RPBE gives the (010) surface of Rh2Pd5Au6Hg2Cd12 (Cmmm) a RPBE ΔE_ads(*O) of 2.30 eV, a ΔE_ads(OOH) at the RPBE level of 4.02 eV and a RPBE-calculated ΔE_ads(O) − ΔE_ads(OOH) of -1.72 eV.
r2SCAN+rVV10 gives C10H13BiCl2O2 (#2) a C24 of -0.2 GPa, a C25 of -2.7 GPa, a C26 of -0.2 GPa, a C34 of 0.2 GPa, a C35 of -2.5 GPa and a C36 of -0.2 GPa.
DFT-r2SCAN gives Au2Ag3Mg (#155) a heat of formation of -0.21 eV per atom.
DFT-r2SCAN predicts that Al7Ga6 (#12) has a bare conduction-electron plasma energy Ep of 8.94 eV, a lowest of the three principal unscreened plasma energies of 8.31 eV, a lowest volume plasmon energy Ep of 14.45 eV, a plasmonic figure of merit −ε′/ε″ at 633 nm of 2.2, a solar absorptance at zero transmittance of 10 % and a T_lum (film thickness 10 nm) of 8 %.
r2SCAN+rVV10 predicts that α-V2O5 (#59) (at 600 K) has a phonon frequency at which cumulative κ_lat reaches 50% of the total of 100 cm^-1 and a phonon frequency at which cumulative κ_lat reaches 90% of the total of 607 cm^-1.
r2SCAN+rVV10 gives Cu2ZnGeTe4 (I-4) a bulk modulus of 57 GPa.
BLYP gives Ca2Ag (I4/mmm) a ΘD (elastic) of 218.2 K.
r2SCAN+rVV10 gives MnP-type platinum silicide (111) covered by cadmium (0001) a work of separation of 1.67 J/m², an interfacial work of adhesion (bounded above by 2γ of the metal) of 0.92 J/m², a contact angle θ of 0 degrees and an equilibrium interface separation deq of 1.86 Å.
PET-OMat-S (machine-learned potential) gives the (001) facet of Ni2Co (#141) (10.3 Å film) an E_surf of 2.62 J/m².
r2SCAN+rVV10 predicts that AlPbCsSe3 (#63) has a calculated bandgap of 1.39 eV.
DFT-PBEsol predicts that Ga3AlRh6Fe2 (#107) has a heat of formation of -0.55 eV per atom.
DFT-r2SCAN predicts that Sr4Br3Cl5 (#6) (+5.4% shear strain between [100] and [010]) has a static k value of 6.0.
DFT-r2SCAN gives La2Cu2O5 (P-1) a CBM effective mass of 5.60 mₑ.
r2SCAN+rVV10 gives the 121Sb Mössbauer effect in RhLa6Sb2 (#189) an isomer shift at Sb nuclei (InSb standard) of 1.31 mm/s, a Sb quadrupole coupling constant of 0.80 mm/s, an electric field gradient (EFG) Vzz at antimony nuclei of -1.82 ×10²¹ V/m² and an asymmetry parameter η of the Sb EFG tensor of 0.97.
DFT-r2SCAN gives Pd2SrGe2 (#139) an electrical resistivity along the a axis at 300 K of 35 uOhm cm and a c-axis resistivity at 300 K of 26 uOhm cm.
DFT (LDA) predicts that tetradymite-type Sb2SeTe2 has a wavenumber of the lowest-lying optical phonon at the Brillouin zone centre (negative if imaginary) of 51.32 cm^-1.